Simulation summary

Crystal; Symmetry; Case; Method; Remark; Result
CmWN3; Ama2; -; r²SCAN; -; "energy above hull 19 meV/atom; cohesive energy 6.30 eV/atom; density 10.11 g/cm³; net moment 0.00 μB per formula unit; formation energy with spin-orbit coupling -1.055 eV/atom"
SrLaYAg; P4mm; -; PET-OMat-S (machine-learned potential); -; "elastic constant C44 18.84 GPa; Poisson's ratio (Hill average) 0.283; longitudinal speed of sound in a polycrystal 2.835 km/s; transverse speed of sound in a polycrystal 1.559 km/s; elastic Debye temperature 160.3 K"
trigonal Al₄In₂P₃Sb₃; P3m1; -2% biaxial strain in the (11-20) plane; B1WC; -; theoretical smallest direct gap 0.341 eV
monoclinic Al₂Pt₄Nb₃; C2/m; -; r²SCAN; -; "interband ε2 (0.5 eV) 47; interband ε2 (0.75 eV) 41; interband ε2 (1 eV) 40; interband ε2 (1.25 eV) 40; interband ε2 (1.5 eV) 42; interband ε2 (2 eV) 29"
trigonal Hf₂N₂Se; P-3m1; -; r²SCAN; -; distance to the next valence band 0.00 eV
orthorhombic CuScSrSeTe₂; Cmcm; (1 1 0) facet, 11.9 Å film; HSE06; -; surface ionization energy 5.13 eV
monoclinic HfPbTl₂S₄; C2/c; -; r2SCAN+rVV10 and r2SCAN; -; "strongest infrared line 162 cm-1; strongest infrared line's intensity 1156 km/mol; total infrared intensity 4995 km/mol; highest polar longitudinal frequency 325 cm-1"
trigonal Mo₂Ag₆O₇ClF₃; P3m1; -; r²SCAN; -; "energy above hull 0.0 meV/atom; cohesive energy 4.15 eV/atom; density 6.11 g/cm³"
orthorhombic CuCeGe₂; Cmcm; -; r²SCAN; -; "log moment slope with log volume 0.49; hydrostatic bulk modulus 86.0 GPa"
tetragonal Ta₈Ti; I4/mmm; (1 1 0) facet; PBEsol; -; surface energy 2.47 J/m2
monoclinic Sn₃GeSe₄; Pm; Te(Se) defect (site 1 of 4), 1 in 16; HSE06; -; "theoretical widest gap near the Fermi level 1.010 eV; theoretical gap between filled and empty levels 1.010 eV"
Sc2Te; Pnma; -; r²SCAN; -; "highest phonon frequency 246 cm-1; mean phonon frequency 159 cm-1; Debye temperature of the mean phonon frequency 304 K; widest phonon gap 0 cm-1; zero point energy 29.5 meV/atom; isochoric specific heat at 298 K 0.326 J/(g K)"
orthorhombic GaNi₂Lu₂Ge₃; Immm; -; r²SCAN; -; bulk modulus 116 GPa
AuRhTe4; P2/m; -; r2SCAN+rVV10; -; "electrons per atom (filled shells, Te 5p) 4.1; band centre from the Fermi level (filled shells, Te 5p) -3.57 eV"
monoclinic Zn₄S₂SeTe; Pm; -2.4% biaxial strain in the (001) plane, other dimensions held; r²SCAN; -; "hole mass (harmonic mean over directions) 0.335 m_e; energy relative to the unstrained cell 13.21 meV/atom; mean in-plane stress, positive in tension -4.123 GPa"
MoMnNi2P4; Pmm2; -; r²SCAN; -; theoretical band gap 0.00 eV
monoclinic ZrCaCl₆; C2/m; -; HSE06; -; "theoretical least direct gap 4.68 eV; theoretical band gap with spin-orbit coupling 4.58 eV"
trigonal YH₂Br; P-3m1; -; r2SCAN+rVV10; -; "vibrational free energy (50 K) 106 meV/atom; vibrational free energy (100 K) 104 meV/atom; vibrational free energy (200 K) 93 meV/atom; vibrational free energy (298 K) 76 meV/atom; vibrational free energy (600 K) -4 meV/atom; vibrational free energy (1000 K) -159 meV/atom"
cubic ReWNb₂; Fm-3m; -; r²SCAN; -; volume 16.5 Å³/atom
cubic TiMnBa₂O₆; Fm-3m; -; r2SCAN+U; -; "energy above hull 64 meV/atom; density 6.38 g/cm³"
orthorhombic K₃BrI₂; Imm2; -; PBEsol; -; formation energy -1.58 eV/atom
Mo₃Si deposited on AlP(001); -; -; r2SCAN with HSE06 band edges; "this method failed a lab check: a barrier's change between two contacts on one III–V crystal; this method failed a lab check: a barrier's change between two nitrides or other such compounds on Si or Ge"; "electron barrier 0.652 eV; hole barrier 1.61 eV"
tetragonal AlZrSc; P4/nmm; -; r²SCAN; -; "resistivity times mean free path along worst axis 59.3 ×10⁻¹⁶ Ω m²; spin polarisation of current -5 %"
rhombohedral ZnCdTe₂; R3m; -; HSE06; -; volume 32.1 Å³/atom